r2SCAN-L gives BaSrCa2Pt (P4/mmm) a volume of 40.3 A^3/atom. r2SCAN with HSE06 band edges gives a S-on-F substitution in aluminum trifluoride (Cmcm) (16h site at (0.18, 0.11, 0.53)) (remark: further charges may be stable) an emission linewidth at room temperature for hole capture by the -1 charge state of 0.79 eV. r2SCAN+rVV10 gives C4H12Cl2CoN20 (P4nc) a Co-site V_zz of -4.60 ×10²¹ V/m², a (V_xx − V_yy)/V_zz at the Co site of 0.00, a size of the Co NMR quadrupolar coupling C_Q of 46.7 MHz, a highest Co NQR frequency of 10.0 MHz, a C-site V_zz of 1.22 ×10²¹ V/m² and a (V_xx − V_yy)/V_zz at the C site of 0.95. r2SCAN+rVV10 with HSE06 band edges predicts that a Cl-on-S substitution in strontium trisulfide (Aea2) (on the 8b lattice site at 0.14, 0.17, 0.64) (remark: further charges may be stable) has a charge-state transition level (0/-1) referenced to the VBM of 0.27 eV and a charge-state transition level (0/-1) under the CBM of 1.75 eV. vdW-DF2 gives monticellite (calcium magnesium orthosilicate) (Pnma) an elastic tensor component C33 of 211 GPa, an elastic tensor component C44 of 56.0 GPa and an elastic tensor component C66 of 49.1 GPa. r2SCAN+U predicts that the Mg4MnO5 (101) surface (C2/m) (terminated by Mg4MnO5 over Mg4MnO5, from the bulk band edges) has a CBM depth below vacuum of 0.43 eV. DFT-r2SCAN predicts that Y6AgGa5 (Cmmm) has an Y 4d orbital occupancy per atom of 2.1, an yttrium 4d band centre (filled states only, Fermi level at zero) of -2.14 eV, an Ag 4d orbital occupancy per atom of 9.7, a silver 4d band centre (filled states only, Fermi level at zero) of -5.13 eV, a Ga 4s orbital occupancy per atom of 1.2 and a gallium 4s band centre (filled states only, Fermi level at zero) of -6.38 eV. DFT-r2SCAN gives V2Pd9In (P4/mmm) a V-site V_zz of -2.07 ×10²¹ V/m², a (V_xx − V_yy)/V_zz at the V site of 0.00, a size of the V NMR quadrupolar coupling C_Q of 2.61 MHz, a highest V NQR frequency of 0.559 MHz, an In-site V_zz of 2.21 ×10²¹ V/m² and a (V_xx − V_yy)/V_zz at the In site of 0.00. DFT-r2SCAN gives Sc4CuZn2Al (R-3m) a Sc 3d orbital occupancy per atom of 2.0, a scandium 3d band centre (filled states only, Fermi level at zero) of -1.68 eV, a Cu 3d orbital occupancy per atom of 9.7, a copper 3d band centre (filled states only, Fermi level at zero) of -3.29 eV, a Zn 3d orbital occupancy per atom of 9.9 and a zinc 3d band centre (filled states only, Fermi level at zero) of -7.30 eV. DFT-HSE06 predicts that Ba6ZrO8 (Fm-3m) (+6.75% shear deformation between [110] and [001]) has a calculated band gap of 3.95 eV. DFT-HSE06 predicts that an O vacancy neighboring a Cl-on-O substitution in corundum (aluminium oxide) (remark: the host may rearrange around Cl_O–v_O(-2); a lower state of Cl_O–v_O(-2) may be missing; the host may rearrange around Cl_O(-1)) has an association energy for Cl_O^{-1} + V_O^{-1} -> (Cl_O–V_O)^{-2} (positive means attraction) of 2.11 eV. DFT-r2SCAN predicts that SrAuAl6 (P4/mmm) has a Fermi-level DOS including spin-orbit effects of 0.20 per eV per atom. DFT (LDA) predicts that TiMo2Al2 (P4/mbm) has a calculated band gap of 0.00 eV. r2SCAN+rVV10 gives non-crystalline As30Ge20Sb20Te30 (remark: a learned potential made the glass) a mass per unit volume of 5.42 g/cm^3. PET-MAD-S 1.6 (machine-learned potential) gives V7Cr (I4/mmm) (+1.5% (001) biaxial strain) a lowest q = 0 optical phonon frequency ν_opt (minus sign if imaginary) of 150.4 cm⁻¹. r2SCAN+rVV10 gives NaAgSnCl4 (Imma) a Na-site V_zz of 0.30 ×10²¹ V/m², a (V_xx − V_yy)/V_zz at the Na site of 0.22, a size of the Na NMR quadrupolar coupling C_Q of 0.756 MHz, a highest Na NQR frequency of 0.381 MHz, an Ag-site V_zz of -5.11 ×10²¹ V/m² and a (V_xx − V_yy)/V_zz at the Ag site of 0.38. DFT-r2SCAN predicts that Ba3Bi2RuO9 (P-3c1) has a density of states at the Fermi level of 0.13 per eV per atom. r2SCANh predicts that Zn4Be3H4Te5 (P1) has a calculated band gap of 2.82 eV. r2SCAN+rVV10 gives Sr4BiS2 (Cmcm) a Bi 6s orbital occupancy per atom of 1.8, a Bi 6s-band center vs. VBM (occupied states) of -10.26 eV, a Bi 6p orbital occupancy per atom of 4.9, a Bi 6p-band center vs. VBM (occupied states) of -1.72 eV, a S 3p orbital occupancy per atom of 5.4 and a S 3p-band center vs. VBM (occupied states) of -3.81 eV. r2SCAN+rVV10 gives Sr2Al2Br (R-3m) a mean net atomic charge of Sr from Bader analysis of 1.37 e, a mean net atomic charge of Al from Bader analysis of -0.90 e and a mean net atomic charge of Br from Bader analysis of -0.94 e. DFT-r2SCAN gives cadmium borohydride (P42nm) (remark: has imaginary modes) a largest imaginary phonon frequency of -163 cm⁻¹ and a highest phonon frequency ω_max of 2557 cm⁻¹. DFT-HSE06 gives CoSi(BO3)2 (R-3) a calculated band gap of 4.94 eV. DFT-HSE06 gives Sr2CoAl2O6 (C2/m) a largest single-site spin moment (m_max) of 2.740 μB. r2SCAN+U gives Ca4Ti4O11 (Pm) a ratio of bulk modulus to shear modulus of 1.99, a longitudinal speed of sound of 7.83 km s⁻¹, a transverse speed of sound of 4.30 km s⁻¹, an average acoustic velocity of 4.79 km s⁻¹, a Debye temperature of 625 K and a minimal lattice thermal conductivity (k_min) of 1.8 W/mK.